First-principles data

At the r2SCANh level, Li7P3S11 [P-1, no. 2] shows a conventional cell volume of 849.2 Å³ and a number of atoms in the cell of 42.
According to DFT-r2SCAN, AuPdZrYBa [P4/nmm, no. 129] has a unit cell volume (Z = 2) of 258.7 Å³ and a volume per atom of 25.87 Å³.
According to DFT-HSE06, NiMo8 [I4/mmm, no. 139] has a cell volume V (Z = 2) of 269.0 Å³ and a volume per atom of 14.94 Å³.
At the PET-OMat-S (machine-learned potential) level, Zn5CdSb4 [P-42m, no. 111] shows a unit cell volume of 270.8 Å³ and a number of formula units Z of 1.